Simulation summary

r2SCAN run on tetragonal Ag6Mg2Zn (P42/mnm) finished: 4d orbital population per Ag atom (occupied states) = 9.9, centroid of the occupied Ag 4d PDOS (EF = 0) = -5.15 eV, 3d orbital population per Zn atom (occupied states) = 10, centroid of the occupied Zn 3d PDOS (EF = 0) = -7.66 eV
r2SCAN run on cubic AlCu2Mg (Fm-3m) finished: 3d orbital population per Cu atom (occupied states) = 9.8, centroid of the occupied Cu 3d PDOS (EF = 0) = -3.77 eV, 3p orbital population per Al atom (occupied states) = 3.2, centroid of the occupied Al 3p PDOS (EF = 0) = -3.49 eV
r2SCAN+rVV10 run on monoclinic AcCa2Te4Tl (P2/m) finished: 5s orbital population per Te atom (occupied states) = 1.7, centroid of the occupied Te 5s PDOS (E_VBM = 0) = -10.58 eV, 5p orbital population per Te atom (occupied states) = 4.9, centroid of the occupied Te 5p PDOS (E_VBM = 0) = -2.12 eV
r2SCAN run on monoclinic AlAu2CuZn (P21/m) finished: 3p orbital population per Al atom (occupied states) = 2.6, centroid of the occupied Al 3p PDOS (EF = 0) = -4.52 eV
r2SCAN run on orthorhombic CsO6PaW (Imma) finished: 5d orbital population per W atom (occupied states) = 3.0, centroid of the occupied W 5d PDOS (E_VBM = 0) = -4.27 eV, 2p orbital population per O atom (occupied states) = 4.7, centroid of the occupied O 2p PDOS (E_VBM = 0) = -2.20 eV
r2SCAN run on IrPtCuGa (F-43m) finished: 4s orbital population per Ga atom (occupied states) = 1.2, centroid of the occupied Ga 4s PDOS (EF = 0) = -7.81 eV, 4p orbital population per Ga atom (occupied states) = 2.4, centroid of the occupied Ga 4p PDOS (EF = 0) = -4.72 eV
r2SCAN run on trigonal O6TeYb2 (P321) finished: 5d orbital population per Yb atom (occupied states) = 1.1, centroid of the occupied Yb 5d PDOS (E_VBM = 0) = -3.13 eV, 4f orbital population per Yb atom (occupied states) = 13, centroid of the occupied Yb 4f PDOS (E_VBM = 0) = -1.40 eV, 5s orbital population per Te atom (occupied states) = 0.7, centroid of the occupied Te 5s PDOS (E_VBM = 0) = -9.33 eV
r2SCAN run on PbAl2SiO6 (C2/c) finished: 3p orbital population per Si atom (occupied states) = 0.9, centroid of the occupied Si 3p PDOS (E_VBM = 0) = -4.12 eV, 2p orbital population per O atom (occupied states) = 5.2, centroid of the occupied O 2p PDOS (E_VBM = 0) = -2.34 eV
r2SCAN run on Er5Co4Si14 (P21/c) finished: 5d orbital population per Er atom (occupied states) = 2.4, centroid of the occupied Er 5d PDOS (EF = 0) = -3.13 eV, 3d orbital population per Co atom (occupied states) = 8.0, centroid of the occupied Co 3d PDOS (EF = 0) = -2.22 eV, 3p orbital population per Si atom (occupied states) = 2.8, centroid of the occupied Si 3p PDOS (EF = 0) = -3.83 eV
r2SCAN+U run on BaNpO3 (Pm-3m) finished: 5p orbital population per Ba atom (occupied states) = 5.9, centroid of the occupied Ba 5p PDOS (E_VBM = 0) = -13.41 eV, 6d orbital population per Np atom (occupied states) = 1.5, centroid of the occupied Np 6d PDOS (E_VBM = 0) = -4.24 eV, 5f orbital population per Np atom (occupied states) = 3.8, centroid of the occupied Np 5f PDOS (E_VBM = 0) = -0.94 eV
r2SCAN run on monoclinic Sb5Sc6Se (C2/m) finished: 3d orbital population per Sc atom (occupied states) = 1.8, centroid of the occupied Sc 3d PDOS (EF = 0) = -2.65 eV, 5s orbital population per Sb atom (occupied states) = 1.6, centroid of the occupied Sb 5s PDOS (EF = 0) = -9.73 eV, 5p orbital population per Sb atom (occupied states) = 4.0, centroid of the occupied Sb 5p PDOS (EF = 0) = -2.86 eV
r2SCAN+U run on Tl2Fe(SO4)2·6H2O (P21/c) finished: 6s orbital population per Tl atom (occupied states) = 2.0, centroid of the occupied Tl 6s PDOS (E_VBM = 0) = -4.00 eV, 6p orbital population per Tl atom (occupied states) = 0.4, centroid of the occupied Tl 6p PDOS (E_VBM = 0) = -4.69 eV, 3d orbital population per Fe atom (occupied states) = 6.2, centroid of the occupied Fe 3d PDOS (E_VBM = 0) = -3.09 eV
r2SCAN+rVV10 run on α-O5V2 (Pmmn) finished: 3d orbital population per V atom (occupied states) = 2.9, centroid of the occupied V 3d PDOS (E_VBM = 0) = -3.29 eV, 2p orbital population per O atom (occupied states) = 4.7, centroid of the occupied O 2p PDOS (E_VBM = 0) = -2.37 eV
r2SCAN+rVV10 run on monoclinic C10H15N3O2 (P2/c) finished: 2p orbital population per N atom (occupied states) = 3.0, centroid of the occupied N 2p PDOS (E_VBM = 0) = -6.48 eV
r2SCAN run on 3R-CaGe2 finished: 4s orbital population per Ge atom (occupied states) = 1.5, centroid of the occupied Ge 4s PDOS (EF = 0) = -8.95 eV, 4p orbital population per Ge atom (occupied states) = 3.1, centroid of the occupied Ge 4p PDOS (EF = 0) = -3.27 eV
r2SCAN+rVV10 run on trigonal Bi2SbSe3 (P-3m1) finished: 6s orbital population per Bi atom (occupied states) = 2.0, centroid of the occupied Bi 6s PDOS (EF = 0) = -11.21 eV, 6p orbital population per Bi atom (occupied states) = 2.4, 5s orbital population per Sb atom (occupied states) = 1.8, centroid of the occupied Sb 5s PDOS (EF = 0) = -8.86 eV, 5p orbital population per Sb atom (occupied states) = 3.1
r2SCAN+rVV10 run on C24H24I6N12O2 (P-1) finished: 2p orbital population per N atom (occupied states) = 3.4, centroid of the occupied N 2p PDOS (E_VBM = 0) = -4.48 eV, 5p orbital population per I atom (occupied states) = 5.2, centroid of the occupied I 5p PDOS (E_VBM = 0) = -1.16 eV
r2SCAN+U run on triclinic Cr2CuMn3O24P6 (P1) finished: 3d orbital population per Cu atom (occupied states) = 9.1, centroid of the occupied Cu 3d PDOS (E_VBM = 0) = -3.73 eV, 3d orbital population per Mn atom (occupied states) = 4.8, centroid of the occupied Mn 3d PDOS (E_VBM = 0) = -4.28 eV, 3d orbital population per Cr atom (occupied states) = 4.0, centroid of the occupied Cr 3d PDOS (E_VBM = 0) = -3.31 eV
r2SCAN run on orthorhombic Ge2HfZr (Pmc21) finished: 5d orbital population per Hf atom (occupied states) = 3.2, centroid of the occupied Hf 5d PDOS (EF = 0) = -2.66 eV, 4d orbital population per Zr atom (occupied states) = 3.2, centroid of the occupied Zr 4d PDOS (EF = 0) = -2.51 eV, 4s orbital population per Ge atom (occupied states) = 1.3, centroid of the occupied Ge 4s PDOS (EF = 0) = -9.65 eV
r2SCAN run on cubic H6IrKSr (F-43m) finished: 3p orbital population per K atom (occupied states) = 6.0, centroid of the occupied K 3p PDOS (E_VBM = 0) = -11.73 eV, 5d orbital population per Ir atom (occupied states) = 8.2, centroid of the occupied Ir 5d PDOS (E_VBM = 0) = -0.96 eV, 1s orbital population per H atom (occupied states) = 1.3, centroid of the occupied H 1s PDOS (E_VBM = 0) = -2.08 eV
r2SCAN run on LaCu2Au4 (I4/mmm) finished: 5d orbital population per Au atom (occupied states) = 9.7, centroid of the occupied Au 5d PDOS (EF = 0) = -4.76 eV
r2SCAN+U+rVV10 run on monoclinic Cl5FePd (C2/c) finished: 3d orbital population per Fe atom (occupied states) = 5.9, centroid of the occupied Fe 3d PDOS (E_VBM = 0) = -5.90 eV, 4d orbital population per Pd atom (occupied states) = 8.7, centroid of the occupied Pd 4d PDOS (E_VBM = 0) = -1.71 eV, 3p orbital population per Cl atom (occupied states) = 5.4, centroid of the occupied Cl 3p PDOS (E_VBM = 0) = -2.49 eV
r2SCAN run on Pb2Ti4O9F2 (C2/m) finished: 6s orbital population per Pb atom (occupied states) = 1.9, centroid of the occupied Pb 6s PDOS (E_VBM = 0) = -5.19 eV, 6p orbital population per Pb atom (occupied states) = 0.8, centroid of the occupied Pb 6p PDOS (E_VBM = 0) = -3.51 eV, 3d orbital population per Ti atom (occupied states) = 1.9, centroid of the occupied Ti 3d PDOS (E_VBM = 0) = -3.30 eV
r2SCAN run on monoclinic NiSi2Ti2 (C2/m) finished: 3d orbital population per Ti atom (occupied states) = 3.0, centroid of the occupied Ti 3d PDOS (EF = 0) = -1.90 eV, 3d orbital population per Ni atom (occupied states) = 8.9, centroid of the occupied Ni 3d PDOS (EF = 0) = -2.74 eV, 3p orbital population per Si atom (occupied states) = 3.2, centroid of the occupied Si 3p PDOS (EF = 0) = -3.83 eV
r2SCAN run on orthorhombic BiC2Y4 (Cmcm) finished: 4d orbital population per Y atom (occupied states) = 1.9, 2p orbital population per C atom (occupied states) = 3.4, centroid of the occupied C 2p PDOS (EF = 0) = -1.60 eV, 6s orbital population per Bi atom (occupied states) = 1.6, centroid of the occupied Bi 6s PDOS (EF = 0) = -11.23 eV, 6p orbital population per Bi atom (occupied states) = 3.8
r2SCAN run on tetragonal AgSi3Sr2Zn4 (P-4m2) finished: 4d orbital population per Ag atom (occupied states) = 9.8, centroid of the occupied Ag 4d PDOS (EF = 0) = -5.19 eV, 3d orbital population per Zn atom (occupied states) = 10, centroid of the occupied Zn 3d PDOS (EF = 0) = -7.68 eV, 3p orbital population per Si atom (occupied states) = 4.0, centroid of the occupied Si 3p PDOS (EF = 0) = -2.75 eV
r2SCAN+rVV10 run on orthorhombic Ba5OP2Se (Cmc21) finished: 4p orbital population per Se atom (occupied states) = 5.3, centroid of the occupied Se 4p PDOS (E_VBM = 0) = -2.47 eV
r2SCAN run on hexagonal AlCuEr (P-62m) finished: 5d orbital population per Er atom (occupied states) = 2.2, centroid of the occupied Er 5d PDOS (EF = 0) = -2.23 eV, 3d orbital population per Cu atom (occupied states) = 9.7, centroid of the occupied Cu 3d PDOS (EF = 0) = -3.54 eV, 3p orbital population per Al atom (occupied states) = 2.5, centroid of the occupied Al 3p PDOS (EF = 0) = -2.63 eV
r2SCAN run on Ag2HfAs2O6 (C2/m) finished: 4d orbital population per Ag atom (occupied states) = 9.8, centroid of the occupied Ag 4d PDOS (E_VBM = 0) = -3.18 eV, 5d orbital population per Hf atom (occupied states) = 1.7, centroid of the occupied Hf 5d PDOS (E_VBM = 0) = -4.33 eV, 4s orbital population per As atom (occupied states) = 1.0, centroid of the occupied As 4s PDOS (E_VBM = 0) = -8.44 eV
r2SCAN+rVV10 run on monoclinic C9H24Ga2N2 (P2/c) finished: 4p orbital population per Ga atom (occupied states) = 1.3, centroid of the occupied Ga 4p PDOS (E_VBM = 0) = -2.01 eV, 2p orbital population per C atom (occupied states) = 3.3, centroid of the occupied C 2p PDOS (E_VBM = 0) = -3.57 eV
r2SCAN run on tetragonal AsCoZn (P4/nmm) finished: 4p orbital population per As atom (occupied states) = 4.1, centroid of the occupied As 4p PDOS (EF = 0) = -4.48 eV
r2SCAN run on MnFeGe (P-62m) finished: 4p orbital population per Ge atom (occupied states) = 3.2, centroid of the occupied Ge 4p PDOS (EF = 0) = -4.14 eV